Task: estimate the HSE06+D3 result for C6H12N3OP (R3m).
Answer: volume of the conventional unit cell (hexagonal axes, Z = 3) 542.2 Å³ and volume per atom 7.858 Å³

Task: estimate the DFT (LDA) result for CuF (Fm-3m, No. 225).
Answer: cell volume 85.47 Å³, number of atoms in the cell 8 and volume per atom 10.68 Å³

Task: estimate the DFT-PBEsol result for BaScP (P4/nmm, No. 129).
Answer: conventional cell volume (6 atoms) 182.4 Å³

Q: What does r²SCAN+rVV10 give for AgCu2AsO4 (P-1, No. 2)?
A: The unit-cell volume (Z = 2) is 202.2 Å³.

Q: What does PET-OMat-S (machine-learned potential) give for Y2Ru3Ni (R-3m, No. 166)?
A: The cell volume V (hexagonal axes) is 309.8 Å³, the number of formula units Z is 3 and the volume per atom is 17.21 Å³.

Task: estimate the HSEsol result for TlBiS2 (R-3m, No. 166).
Answer: conventional cell volume (hexagonal axes) 314.6 Å³ and number of atoms in the cell 12

Q: What does r²SCAN+rVV10 give for RbTlIn2I6 (R3, No. 146)?
A: The cell volume V (hexagonal axes) is 1293 Å³ and the number of formula units Z is 3.

Q: What does r²SCAN+rVV10 give for Zn3WN4 (Pmn21)?
A: The cell volume is 193.8 Å³ and the number of formula units Z is 2.

Task: estimate the DFT-r2SCAN result for AcTh2BiSb2 (P-3m1, No. 164).
Answer: unit-cell volume 210.2 Å³ and number of atoms in the cell 6

Q: What does r²SCAN+U give for CuMnO2 (Cmcm, No. 63)?
A: The volume of the unit cell (16 atoms) is 185.3 Å³.

Q: What does r²SCAN+rVV10 give for Be4B (P4/mcc, No. 124)?
A: The volume of the unit cell (Z = 2) is 82.90 Å³.

Task: estimate the DFT-PBE result for GaInO3 (C2/m, No. 12).
Answer: volume of the conventional unit cell 243.9 Å³, number of formula units Z 4 and volume per atom 12.19 Å³

Task: estimate the DFT-r2SCAN result for Sr2Rh4AgSn3 (P-4m2).
Answer: unit cell volume (Z = 1) 217.8 Å³

Task: estimate the MS0 result for HfGeN2O (I4mm, No. 107).
Answer: unit cell volume 151.4 Å³ and number of atoms in the cell 10

Q: What does DFT-PBEsol give for Ti2Sn2TeS3Se4 (P1)?
A: The unit cell volume is 335.9 Å³ and the number of atoms in the cell is 12.

Q: What does DFT-r2SCAN give for NiReSbO6 (P42nm)?
A: The volume of the conventional unit cell (Z = 2) is 196.7 Å³.